According to r2SCAN+rVV10, Ba₃IrZn (P2₁/m, monoclinic) has a ρλ along the worst axis of 43.3 ×10⁻¹⁶ Ω m².

According to r2SCAN, Sc₄Pt₃Ga (R3̄m, rhombohedral) has a ρλ along the worst axis of 18.6 ×10⁻¹⁶ Ω m².